Calculated properties

Within DFT (r2SCAN), LuYO<sub>2</sub>Cl<sub>2</sub> (Pmmn) is found to have a ΔE<sub>f</sub> of -3.3 eV atom⁻¹.